DFT results

TiSn2O4 (P42/mbc) by r2SCAN + spin-orbit coupling (remark: The undoped crystal's own electrons and holes change the coefficient by 10 μV/K or more up to 10¹⁸ per cm³ at 900 K, and the second set's often at heavier doping and lower temperature too. Those values hang on the gap, and on giving electrons and holes the same relaxation time. r2SCAN usually makes a gap too narrow) => intrinsic Seebeck coefficient at 600 K 321 μV/K, intrinsic Seebeck coefficient at 900 K 214 μV/K
YHfCu (#139) by r2SCAN meta-GGA => calculated energy band gap 0.00 eV
Sc₄C₂F₃ (#164) by r2SCAN+rVV10 => B_0 75 GPa
Zn₅In (#65) by r2SCAN meta-GGA => bare conduction-electron plasma energy E_p 11.82 eV, minimum unscreened ħω_p over polarizations 11.59 eV, lowest plasmon frequency 11.81 eV, localized surface plasmon resonance quality factor −ε_1/ε_2 at 633 nm 3.9, solar-weighted absorptance of an optically thick sample 9 %, visible transmittance T_vis at a film thickness of 10 nm 20 %